InSn2Se4 [R-3m], (0001) surface by r2SCAN+rVV10 -> γ<sub>surf</sub> 0.17 J/m²
FeMnSi<sub>2</sub> [P2<sub>1</sub>], double counting: fixed, bands: r2scan, kelvin: 600 by r2SCAN+DMFT at 600 K with a fixed double counting -> spectral weight on magnetic ions normalised to the total at the poorer edge of the DMFT energy gap, assigned 0 if there is no gap or a broad band sets it 0.00 %